{"formula": "CuAu4Si", "sg": "P-1", "xc": "r²SCAN", "shear modulus μ [GPa]": 23.4, "Young's modulus of elasticity [GPa]": 66.1, "ν": 0.41, "mass density [g/cm3]": 14.5, "bulk modulus of elasticity [GPa]": 126, "universal elastic anisotropy (AU)": 1.3}
{"formula": "Sr6Ag2Zn", "sg": "Fmmm", "xc": "r²SCAN", "shear modulus μ [GPa]": 12.0, "Young's modulus of elasticity [GPa]": 30.2, "ν": 0.25, "mass density [g/cm3]": 3.95, "bulk modulus of elasticity [GPa]": 20.2, "universal elastic anisotropy (AU)": 0.15}
{"formula": "Co9SnGe8", "sg": "P-6m2", "xc": "r²SCAN", "shear modulus μ [GPa]": 99, "Young's modulus of elasticity [GPa]": 250}
{"formula": "MgIn2Cl4", "sg": "Pbam", "xc": "r²SCAN", "shear modulus μ [GPa]": 10, "Young's modulus of elasticity [GPa]": 24}
{"formula": "MgIr6Si4", "sg": "P-6m2", "xc": "r²SCAN", "shear modulus μ [GPa]": 98.7, "Young's modulus of elasticity [GPa]": 262, "ν": 0.33, "mass density [g/cm3]": 13.6, "bulk modulus of elasticity [GPa]": 255, "universal elastic anisotropy (AU)": 0.02}
{"formula": "CoPd5Si2", "sg": "P-1", "xc": "r²SCAN", "shear modulus μ [GPa]": 28, "Young's modulus of elasticity [GPa]": 81}
{"formula": "Rb2ZrAs2S6", "sg": "P-3", "xc": "r2SCAN+rVV10", "shear modulus μ [GPa]": 17.8, "Young's modulus of elasticity [GPa]": 45.7, "ν": 0.28, "mass density [g/cm3]": 3.40, "bulk modulus of elasticity [GPa]": 32.5, "universal elastic anisotropy (AU)": 0.80}
{"formula": "Th2Co2In", "sg": "P4/mbm", "xc": "GGA-PBEsol", "shear modulus μ [GPa]": 38, "Young's modulus of elasticity [GPa]": 103}
{"formula": "Ba3Ag3In", "sg": "Cmcm", "xc": "r²SCAN", "shear modulus μ [GPa]": 11, "Young's modulus of elasticity [GPa]": 29}
{"formula": "MgRhSb", "sg": "F-43m", "xc": "GGA-PBEsol", "shear modulus μ [GPa]": 37, "Young's modulus of elasticity [GPa]": 99}
{"formula": "KNaTa2O6", "sg": "Fm-3m", "xc": "r²SCAN", "shear modulus μ [GPa]": 129, "Young's modulus of elasticity [GPa]": 322}
{"formula": "Pt2AlO6", "sg": "Pnnm", "xc": "r²SCAN", "shear modulus μ [GPa]": 92.6, "Young's modulus of elasticity [GPa]": 238, "ν": 0.29, "mass density [g/cm3]": 9.11, "bulk modulus of elasticity [GPa]": 167, "universal elastic anisotropy (AU)": 1.1}
{"formula": "Mg3SeS2", "sg": "P-3m1", "xc": "r²SCAN", "shear modulus μ [GPa]": 53, "Young's modulus of elasticity [GPa]": 129}
{"formula": "orthorhombic SrPbO3", "sg": "Pnma", "xc": "r2SCAN+rVV10", "shear modulus μ [GPa]": 58, "Young's modulus of elasticity [GPa]": 151}
{"formula": "DyCoSn", "sg": "Pnma", "xc": "r²SCAN", "shear modulus μ [GPa]": 50.1, "Young's modulus of elasticity [GPa]": 124, "ν": 0.24, "mass density [g/cm3]": 9.03, "bulk modulus of elasticity [GPa]": 77.5, "universal elastic anisotropy (AU)": 0.31}
{"formula": "Ba2BiNbO6", "sg": "C2/m", "xc": "r²SCAN", "shear modulus μ [GPa]": 45.0, "Young's modulus of elasticity [GPa]": 121, "ν": 0.35, "mass density [g/cm3]": 7.08, "bulk modulus of elasticity [GPa]": 134, "universal elastic anisotropy (AU)": 0.95}
{"formula": "SrNb2O4", "sg": "Pbcm", "xc": "r²SCAN", "shear modulus μ [GPa]": 80.4, "Young's modulus of elasticity [GPa]": 207, "ν": 0.29, "mass density [g/cm3]": 5.97, "bulk modulus of elasticity [GPa]": 159, "universal elastic anisotropy (AU)": 2.0}
{"formula": "Zr3V2CrAs3", "sg": "I4/mmm", "xc": "GGA-PBEsol", "shear modulus μ [GPa]": 78, "Young's modulus of elasticity [GPa]": 202}
{"formula": "CrRh4Al3", "sg": "Pmmm", "xc": "r²SCAN", "shear modulus μ [GPa]": 102, "Young's modulus of elasticity [GPa]": 263, "ν": 0.29, "mass density [g/cm3]": 8.44, "bulk modulus of elasticity [GPa]": 208, "universal elastic anisotropy (AU)": 0.32}
{"formula": "CuAl", "sg": "P6/mmm", "observed": "CuAl (body-centred orthorhombic): Young's modulus 138 GPa; CuAl (body-centered orthorhombic): density 5.13 g/cm³", "xc": "r²SCAN", "shear modulus μ [GPa]": 61.2, "Young's modulus of elasticity [GPa]": 156, "ν": 0.27, "mass density [g/cm3]": 5.05, "bulk modulus of elasticity [GPa]": 116, "universal elastic anisotropy (AU)": 0.45}
{"formula": "Cs3Cr2Br9", "sg": "P63/mmc", "xc": "r2SCAN+U+rVV10", "shear modulus μ [GPa]": 8.9, "Young's modulus of elasticity [GPa]": 22.4, "ν": 0.26, "mass density [g/cm3]": 4.49, "bulk modulus of elasticity [GPa]": 15.4, "universal elastic anisotropy (AU)": 0.26}
{"formula": "Y3RhIn3Sn2", "sg": "P-62m", "xc": "r²SCAN", "shear modulus μ [GPa]": 49.4, "Young's modulus of elasticity [GPa]": 122, "ν": 0.24, "mass density [g/cm3]": 7.31, "bulk modulus of elasticity [GPa]": 78.0, "universal elastic anisotropy (AU)": 0.19}
{"formula": "FrLi2Al6Sb3Te6", "sg": "P-4m2", "xc": "r2SCAN+D4", "shear modulus μ [GPa]": 19, "Young's modulus of elasticity [GPa]": 48}
{"formula": "WTeO6", "sg": "P21/c", "xc": "r2SCAN+rVV10", "shear modulus μ [GPa]": 113, "Young's modulus of elasticity [GPa]": 239}
{"formula": "TaNbMoFe", "sg": "F-43m", "xc": "r²SCAN", "shear modulus μ [GPa]": 93.9, "Young's modulus of elasticity [GPa]": 244, "ν": 0.30, "mass density [g/cm3]": 11.4, "bulk modulus of elasticity [GPa]": 203, "universal elastic anisotropy (AU)": 0.24}
{"formula": "Hg4CdSe5", "sg": "I-4m2", "xc": "r2SCAN+rVV10", "shear modulus μ [GPa]": 13, "Young's modulus of elasticity [GPa]": 35}
{"formula": "LaMnSiN", "sg": "P4/nmm", "xc": "r²SCAN", "shear modulus μ [GPa]": 71.4, "Young's modulus of elasticity [GPa]": 175, "ν": 0.23, "mass density [g/cm3]": 6.05, "bulk modulus of elasticity [GPa]": 104, "universal elastic anisotropy (AU)": 0.52}
{"formula": "Ti6Ge2Sb", "sg": "P-62m", "xc": "r²SCAN", "shear modulus μ [GPa]": 63.6, "Young's modulus of elasticity [GPa]": 164, "ν": 0.29, "mass density [g/cm3]": 5.95, "bulk modulus of elasticity [GPa]": 131, "universal elastic anisotropy (AU)": 0.22}
{"formula": "NaTiVS4", "sg": "Cm", "xc": "r²SCAN", "shear modulus μ [GPa]": 23.0, "Young's modulus of elasticity [GPa]": 58.7, "ν": 0.27, "mass density [g/cm3]": 2.92, "bulk modulus of elasticity [GPa]": 40.4, "universal elastic anisotropy (AU)": 3.1}
{"formula": "BaAl2S4 (barium aluminum sulfide)", "sg": "I422", "xc": "r2SCAN+rVV10", "shear modulus μ [GPa]": 23.2, "Young's modulus of elasticity [GPa]": 58.1, "ν": 0.25, "mass density [g/cm3]": 3.01, "bulk modulus of elasticity [GPa]": 37.6, "universal elastic anisotropy (AU)": 0.56}
{"formula": "beta1-NiZn", "sg": "P4/mmm", "xc": "r²SCAN", "shear modulus μ [GPa]": 71, "Young's modulus of elasticity [GPa]": 186}
{"formula": "MgHfIrZn", "sg": "F-43m", "xc": "r²SCAN", "shear modulus μ [GPa]": 55.0, "Young's modulus of elasticity [GPa]": 146, "ν": 0.33, "mass density [g/cm3]": 11.6, "bulk modulus of elasticity [GPa]": 145, "universal elastic anisotropy (AU)": 1.6}